First-principles data

Within r²SCAN, In2B4P3Sb3 [P3m1] is found to have a unit cell volume (Z = 1) of 233.3 Å³ and a volume per atom of 19.44 Å³.
Within r²SCAN, HfMo4C5 [I4/m] is found to have a unit cell volume of 216.6 Å³ and a number of formula units Z of 2.
Y3Ir2Zn [P4/mmm] was studied in r²SCAN, where its unit cell volume equals 124.5 Å³ and its number of atoms in the cell equals 6.
Mg4Zn12SeS15 [R3m] was studied in r²SCAN, where its unit cell volume (hexagonal axes) equals 1967 Å³, its number of formula units Z equals 3 and its volume per atom equals 20.49 Å³.
Within HSE12, Sn4PbSeTe4 [R3m] is found to have a unit cell volume (hexagonal axes, 30 atoms) of 960.6 Å³ and a volume per atom of 32.02 Å³.
Within SevenNet-l3i5 (machine-learned potential), PtNiSi2 [Pmn21] is found to have a unit cell volume (8 atoms) of 110.3 Å³.
HfRu2As2 [I4/mmm] was studied in GGA-PBEsol, where its unit cell volume equals 161.1 Å³ and its number of formula units Z equals 2.
Within PBE+D3(BJ), LaOBiSe2 [P4/nmm] is found to have a unit cell volume of 246.8 Å³ and a number of atoms in the cell of 10.
Within PET-OMat-S (machine-learned potential), AgCu8 [C2/m] is found to have a unit cell volume of 224.6 Å³ and a number of formula units Z of 2.
Within GGA-PBEsol, ScNi8P2 [C2/m] is found to have a unit cell volume of 252.5 Å³ and a number of formula units Z of 2.
PdSe2Cl6 [C2/c] was studied in r²SCAN+rVV10, where its unit cell volume (36 atoms) equals 945.0 Å³.
Sc6GeAs3P2 [C2/m] was studied in r²SCAN, where its unit cell volume equals 480.0 Å³ and its number of formula units Z equals 2.
Within r²SCAN+rVV10, Be2TeS [Pna21] is found to have a unit cell volume of 289.0 Å³, a number of formula units Z of 4 and a volume per atom of 18.06 Å³.
Within PBE+D3(BJ), Pt4ZrSe10 [P-3m1] is found to have a unit cell volume of 312.0 Å³ and a number of formula units Z of 1.
ordered In0.5Ga0.5As [Cm] was studied in MACE-MPA-0 (machine-learned potential), where its unit cell volume (24 atoms) equals 642.6 Å³.
Within r²SCAN, Lu2GaP3 [P-6m2] is found to have a unit cell volume of 120.6 Å³, a number of formula units Z of 1 and a volume per atom of 20.10 Å³.
Within r²SCAN, Sr4Cd4SiGe3 [I4mm] is found to have a unit cell volume (24 atoms) of 628.5 Å³.
Within r²SCAN, CoTcO3 [R3] is found to have a unit cell volume (hexagonal axes) of 636.6 Å³ and a number of formula units Z of 12.
Within r²SCAN+rVV10, CdAl2Br8 [Pc] is found to have a unit cell volume (22 atoms) of 682.2 Å³ and a volume per atom of 31.01 Å³.
Sr3In3Ge2TaO14 [P321] was studied in r²SCAN, where its unit cell volume equals 341.7 Å³ and its number of atoms in the cell equals 23.
NaHTe [P21/m] was studied in vdW-DF3-opt2, where its unit cell volume (6 atoms) equals 140.7 Å³.
Nb3C2P [P63/mmc] was studied in r²SCAN, where its unit cell volume (12 atoms) equals 153.0 Å³ and its volume per atom equals 12.75 Å³.
Within r²SCAN+U, BaDy2NiO5 [Immm] is found to have a unit cell volume (Z = 2) of 245.5 Å³ and a volume per atom of 13.64 Å³.
zinc blende HgSe was studied in N12-SX, where its unit cell volume (8 atoms) equals 237.0 Å³.